Task: estimate the PET-OMat-S (machine-learned potential) result for Fe2RuBiO6 (R3, No. 146).
Answer: unit-cell volume (hexagonal axes) 359.0 Å³ and number of formula units Z 3

Task: estimate the r2SCAN meta-GGA result for AlSbSSe3 (P1, No. 1).
Answer: unit-cell volume 176.7 Å³ and number of atoms in the cell 6

Q: What does r2SCAN+rVV10 give for SnPdTe (Pca2_1, No. 29)?
A: The unit-cell volume is 279.2 Å³, the number of formula units Z is 4 and the volume per atom is 23.27 Å³.

Q: What does r2SCAN meta-GGA give for BiLaSr (Imm2, No. 44)?
A: The unit-cell volume (12 atoms) is 440.3 Å³ and the volume per atom is 36.69 Å³.

Task: estimate the DFT (PBEsol) result for HfTaTi2Si4 (Pmmm, No. 47).
Answer: unit-cell volume (8 atoms) 121.8 Å³

Task: estimate the r2SCAN meta-GGA result for La2Ir2Ni (C2/m).
Answer: unit-cell volume 210.1 Å³ and number of formula units Z 2

Q: What does r2SCAN+rVV10 give for KTa6Ni30Cu6Te6 (Cmmm)?
A: The unit-cell volume (Z = 2) is 1480 Å³.

Q: What does HSE06 hybrid DFT give for Ir2Ba3O9 (P-3m1, No. 164)?
A: The unit-cell volume is 205.0 Å³ and the number of formula units Z is 1.